{"formula": "triclinic BaAg2SnTeSe3", "sg": "P1", "xc": "r2SCAN+rVV10", "elastic constant C11 [GPa]": 48.7, "elastic constant C12 [GPa]": 24.2, "elastic constant C13 [GPa]": 26.0, "elastic constant C22 [GPa]": 45.6, "elastic constant C23 [GPa]": 24.0, "elastic constant C33 [GPa]": 65.5}
{"formula": "orthorhombic HfTi5In6", "sg": "Immm", "xc": "r2SCAN", "N(EF) including spin-orbit coupling [per eV per atom]": 0.43}
{"formula": "tetragonal ScZr2Ru5Si2", "sg": "P4/mbm", "xc": "r2SCAN", "occupation n_3p per Si atom": 2.6, "normalized first moment of the occupied Si 3p projected density of states about EF [eV]": -4.34}
{"formula": "Ca2TiWO6", "sg": "P-1", "xc": "r2SCAN+U", "elastic constant C45 [GPa]": -0.9, "elastic constant C46 [GPa]": -0.1, "elastic constant C56 [GPa]": -9.8}
{"formula": "orthorhombic HfO2", "sg": "P21212", "xc": "r2SCAN", "average net Bader charge per Hf atom [e]": 2.73, "average net Bader charge per O atom [e]": -1.36}
{"formula": "monoclinic Ca2Fe(BO3)2", "sg": "C2/m", "xc": "r2SCAN+U", "mass density [g/cm³]": 3.62}
{"formula": "orthorhombic Nb4Rh17Te4", "sg": "Amm2", "xc": "r2SCAN", "compression modulus [GPa]": 135}
{"formula": "MgTe0.3125Se0.6875/CdS heterojunction, coherently strained to (001)-oriented MgTe0.3125Se0.6875", "xc": "HSE06+SOC", "electron barrier from MgTe0.3125Se0.6875 into CdS [eV]": -1.23, "hole barrier from MgTe0.3125Se0.6875 into CdS [eV]": 0.278, "calculated Eg(MgSe0.6875Te0.3125) [eV]": 2.86, "calculated Eg(CdS) [eV]": 1.91}